{"compound": "SrCaPBr", "space_group": "#123", "method": "SevenNet-0 (machine-learned potential)", "conventional cell volume [Å³]": 115.4, "number of formula units Z": 1}
{"compound": "Fr2WOCl5", "space_group": "#107", "method": "PBEsol", "conventional cell volume [Å³]": 540.2, "number of atoms in the cell": 18}
{"compound": "HfTiSi4", "space_group": "#22", "method": "MACE-MPA-0 (machine-learned potential)", "conventional cell volume [Å³]": 363.7, "number of formula units Z": 4}
{"compound": "EuHo2SSe3", "space_group": "#62", "method": "PBE+U", "conventional cell volume [Å³]": 741.4, "number of formula units Z": 4}
{"compound": "Cu12AlAg3", "space_group": "#71", "method": "PBEsol", "remark": "doubtful: it relaxed to a cell whose proportions differ from the given one's by over 8%", "conventional cell volume (32 atoms) [Å³]": 402.3}
{"compound": "Heusler TiRu2Si", "method": "r2SCAN", "conventional cell volume (16 atoms) [Å³]": 211.7}
{"compound": "beta-LiPb", "method": "r2SCAN", "conventional cell volume [Å³]": 44.38, "number of atoms in the cell": 2}
{"compound": "LaMo2Si2C", "space_group": "#123", "method": "HSE06", "conventional cell volume [Å³]": 96.78, "number of atoms in the cell": 6}
{"compound": "TlPS3", "space_group": "#71", "method": "r2SCAN", "conventional cell volume (20 atoms) [Å³]": 509.8}
{"compound": "Ba3SnN", "space_group": "#74", "method": "r2SCAN", "conventional cell volume (20 atoms) [Å³]": 689.8}
{"compound": "Pb2CdHgSe4", "space_group": "#121", "method": "LDA", "conventional cell volume (16 atoms) [Å³]": 526.7}
{"compound": "Ta5Pt", "space_group": "#65", "method": "PET-MAD-S 1.6 (machine-learned potential)", "conventional cell volume [Å³]": 209.0, "number of atoms in the cell": 12}